formula & space group & theory & 400–700 nm absorption cross section per volume of a sphere in water in the small-particle limit [μm²/μm³] & 700–1350 nm absorption cross section per volume of a sphere in water in the small-particle limit [μm²/μm³] \\
\hline
rhombohedral Mg$_{2}$Zn$_{7}$ & R$\bar{3}$m, No. 166 & DFT-r2SCAN & 7.4 & 2.4 \\
trigonal Ti$_{3}$GaCN & P$\bar{3}$m1, No. 164 & DFT-r2SCAN & 15 & 4.9 \\
cubic MoZn$_{2}$ & Fd$\bar{3}$m, No. 227 & DFT-r2SCAN & 11 & 4.1 \\
monoclinic Sc$_{2}$Ni$_{2}$Ga$_{3}$ & C2/m, No. 12 & DFT-r2SCAN & 17 & 6.1 \\
MgNiZn & Imma & DFT-r2SCAN & 15 & 5.7 \\
tetragonal Y$_{2}$Ir$_{4}$SnGe$_{3}$ & P$\bar{4}$m2, No. 115 & DFT-r2SCAN & 17 & 5.8 \\
tetragonal CaHfZn & P4/nmm, No. 129 & DFT-r2SCAN & 26 & 5.7 \\
orthorhombic ScMg$_{3}$Pt$_{3}$ & Cmmm, No. 65 & DFT-r2SCAN & 24 & 4.6 \\
orthorhombic Pd$_{2}$Ge$_{3}$ & Pnma, No. 62 & DFT-r2SCAN & 12 & 3.9 \\
FeRhPt2 & Cmmm & DFT-r2SCAN & 11 & 3.1 \\
rhombohedral YPdAl$_{4}$Ge$_{2}$ & R$\bar{3}$m, No. 166 & DFT-r2SCAN & 11 & 5.5 \\
trigonal Ti$_{4}$Sn$_{2}$CN & P$\bar{3}$m1, No. 164 & DFT-r2SCAN & 15 & 6.6 \\
tetragonal Y$_{5}$Ir$_{4}$In & P4/mmm, No. 123 & DFT-r2SCAN & 22 & 5.3 \\
trigonal Sc$_{2}$C & P$\bar{3}$1m, No. 162 & DFT-r2SCAN & 19 & 6.1 \\
rhombohedral CaIr$_{6}$Ga$_{12}$ & R$\bar{3}$m, No. 166 & DFT-r2SCAN & 14 & 7.4 \\
ThS & Fm-3m & DFT-r2SCAN & 45 & 2.7 \\